{"compound": "CuCl(100)/Bi2TeO6(010) heterointerface", "method": "r2SCAN+rVV10 with HSE06 band edges", "band offset VBM(CuCl) − VBM(Bi2TeO6) [eV]": 1.48, "band offset CBM(CuCl) − CBM(Bi2TeO6) [eV]": 0.880}
{"compound": "Ba3V2O8(01-12)/PdS2(001) heterointerface", "method": "r2SCAN+rVV10 with HSE06 band edges", "band offset VBM(Ba3V2O8) − VBM(PdS2) [eV]": -1.81, "band offset CBM(Ba3V2O8) − CBM(PdS2) [eV]": 2.63}